Simulation summary

DFT-r2SCAN gives monoclinic Zn2Ca3P4 (space group C2/m, monoclinic) a mean interatomic distance between calcium and its 6 nearest neighbouring atoms of 2.975 angstrom.